Cu6Sn5 with Ag substituted for 6 of the 12 Cu atoms
functional: r2SCAN
excess volume relative to the pure elements: -1.71 %
formation energy: 0.00785 eV/atom
signed distance to the convex hull of competing phases (negative if stable): 0.041 eV/atom

SrPdAuSn2 intermetallic (space group I-4m2)
functional: r2SCAN
energy above the convex hull: 62 meV atom⁻¹
cohesive energy per atom: 3.80 eV per atom
density of states at the Fermi level: 0.44 per eV per atom
band-structure Sommerfeld coefficient γ_band: 5.20 mJ/(mol K²)
D_calc: 8.47 g/cm^3
formation energy per atom including spin-orbit coupling: -0.630 eV per atom

BaZn5 intermetallic (space group P6/mmm)
functional: r2SCAN
energy above the convex hull: 80 meV atom⁻¹
cohesive energy per atom: 1.75 eV per atom
density of states at the Fermi level: 0.42 per eV per atom
band-structure Sommerfeld coefficient γ_band: 5.88 mJ/(mol K²)
D_calc: 6.54 g/cm^3

strontium azide (Sr(N3)2) (space group Fddd)
functional: r2SCAN
heat capacity C_v at 50 K: 29.4 J/(mol K)
heat capacity C_v at 100 K: 69.3 J/(mol K)
heat capacity C_v at 200 K: 102.2 J/(mol K)
heat capacity C_v at 298 K: 118.3 J/(mol K)
heat capacity C_v at 600 K: 143.5 J/(mol K)
heat capacity C_v at 1000 K: 158.2 J/(mol K)

Mn2C (manganese carbide) (space group Pnnm), +0.8% uniaxial strain along [010]
functional: PBEsol+DMFT
Sommerfeld coefficient γ: 23.034 mJ/(mol K²)

Ca2Zn3Al5 intermetallic (space group Ibam)
functional: r2SCAN
energy above the convex hull: 18 meV atom⁻¹
cohesive energy per atom: 2.96 eV per atom
density of states at the Fermi level: 0.30 per eV per atom
band-structure Sommerfeld coefficient γ_band: 7.1 mJ/(mol K²)
D_calc: 3.51 g/cm^3

La5SnBi4 (space group I4/m)
functional: r2SCAN+rVV10
energy above the convex hull: 59 meV atom⁻¹
cohesive energy per atom: 4.65 eV per atom
density of states at the Fermi level: 0.49 per eV per atom
band-structure Sommerfeld coefficient γ_band: 11.6 mJ/(mol K²)
D_calc: 7.59 g/cm^3
formation energy per atom including spin-orbit coupling: -1.184 eV per atom

ZrTi4N6 (zirconium titanium nitride) (space group C2/m)
functional: r2SCAN, harmonic, at constant volume
harmonic vibrational heat capacity at 298 K calculated with r2SCAN: 204 J/(mol K)

Ca3Cu2O5 (calcium copper oxide) (space group Immm)
functional: PBEsol+DMFT
Sommerfeld coefficient γ: 27.37 mJ/(mol K²)

Ti2NiZn5 intermetallic (space group I4/mmm)
functional: PBEsol+DMFT
Sommerfeld coefficient γ: 19.464 mJ/(mol K²)

CoS (space group F-43m)
functional: PBEsol+DMFT
Sommerfeld coefficient γ: 8.758 mJ/(mol K²)

MgAg4P2 (magnesium silver phosphide) (space group R-3m)
functional: r2SCAN
energy above the convex hull: 215 meV atom⁻¹
cohesive energy per atom: 2.87 eV per atom
density of states at the Fermi level: 0.03 per eV per atom
band-structure Sommerfeld coefficient γ_band: 0.56 mJ/(mol K²)
D_calc: 6.99 g/cm^3

BaTbAgTe3 (barium terbium silver telluride) (space group Cmcm)
functional: r2SCAN+rVV10
heat capacity C_v at 50 K: 87.0 J/(mol K)
heat capacity C_v at 100 K: 127.8 J/(mol K)
heat capacity C_v at 200 K: 143.4 J/(mol K)
heat capacity C_v at 298 K: 147.0 J/(mol K)
heat capacity C_v at 600 K: 148.8 J/(mol K)
heat capacity C_v at 1000 K: 149.4 J/(mol K)

Cu9In4 with 7/36 substitution of Cu atoms by Ni and 3/16 substitution of In atoms by Sb
functional: r2SCAN
excess volume relative to the pure elements: -11.9 %
formation energy: -0.0415 eV/atom
signed distance to the convex hull of competing phases (negative if stable): 0.060 eV/atom

EuAmV2O8 (europium americium vanadium oxide) (space group I-4m2)
functional: r2SCAN
energy above the convex hull: 0.0 meV atom⁻¹
cohesive energy per atom: 6.05 eV per atom
density of states at the Fermi level: 0.78 per eV per atom
band-structure Sommerfeld coefficient γ_band: 22.0 mJ/(mol K²)
D_calc: 6.13 g/cm^3
formation energy per atom including spin-orbit coupling: -3.035 eV per atom

MnFeCo2Ir2Ga2 (space group P-4m2)
functional: r2SCAN
energy above the convex hull: 0.0 meV atom⁻¹
cohesive energy per atom: 5.04 eV per atom
density of states at the Fermi level: 0.29 per eV per atom
band-structure Sommerfeld coefficient γ_band: 5.44 mJ/(mol K²)
D_calc: 12.18 g/cm^3
formation energy per atom including spin-orbit coupling: -0.376 eV per atom

CuGeAsTe (space group Pca21)
functional: r2SCAN+rVV10, quasi-harmonic to first order, at constant pressure, with the electrons' part, if any
constant-pressure heat capacity C_p at 300 K computed with the r2SCAN functional: 95.6 J/(mol K)

CsHg2Br5 (cesium mercury bromide) (space group P21/m)
functional: r2SCAN+rVV10
heat capacity C_v at 50 K: 135.2 J/(mol K)
heat capacity C_v at 100 K: 172.8 J/(mol K)
heat capacity C_v at 200 K: 191.2 J/(mol K)
heat capacity C_v at 298 K: 196.0 J/(mol K)
heat capacity C_v at 600 K: 198.4 J/(mol K)
heat capacity C_v at 1000 K: 199.2 J/(mol K)

La2RuIn3 (space group P63/mmc)
functional: r2SCAN
energy above the convex hull: 66 meV atom⁻¹
cohesive energy per atom: 4.08 eV per atom
density of states at the Fermi level: 0.31 per eV per atom
band-structure Sommerfeld coefficient γ_band: 4.32 mJ/(mol K²)
D_calc: 8.19 g/cm^3

Sc2Ni2Sn (space group P4/mbm)
functional: r2SCAN+DMFT at 600 K with a fixed double counting
percentage of magnetic-ion-derived states at the poorer edge of the DMFT gap E_g, reported as 0 if E_g is zero or set by a wide band: 0.00 %
electronic heat capacity coefficient by DMFT: 8.85 mJ/(mol K²)

WVSe4 (space group Cmm2), on the lattice of WMoSe4
functional: PBEsol+DMFT
Sommerfeld coefficient γ: 9.480 mJ/(mol K²)

La2ZnSnBi3 intermetallic (space group P-4m2)
functional: r2SCAN+rVV10
energy above the convex hull: 46 meV atom⁻¹
cohesive energy per atom: 3.76 eV per atom
density of states at the Fermi level: 0.41 per eV per atom
band-structure Sommerfeld coefficient γ_band: 6.72 mJ/(mol K²)
D_calc: 8.66 g/cm^3
formation energy per atom including spin-orbit coupling: -0.721 eV per atom

zircon lutetium orthovanadate (LuVO4)
functional: r2SCAN
average linear thermal expansion coefficient at 300 K: 3.954 10⁻⁶/K
Grüneisen coefficient at a temperature of 300 K: 0.747
isobaric heat capacity C_p at T = 300 K: 111.06 J/(mol K)
entropy at 298.15 K: 119.04 J/(mol K)
measured: linear thermal expansion coefficient = 6.34 10⁻⁶/K (zircon, 298 to 1273 K, average over axes, high-temperature XRD)

Ag2CrF5 (space group Immm)
functional: r2SCAN+U
heat capacity C_v at 50 K: 52.8 J/(mol K)
heat capacity C_v at 100 K: 100.8 J/(mol K)
heat capacity C_v at 200 K: 151.2 J/(mol K)
heat capacity C_v at 298 K: 172.8 J/(mol K)
heat capacity C_v at 600 K: 192.0 J/(mol K)
heat capacity C_v at 1000 K: 196.8 J/(mol K)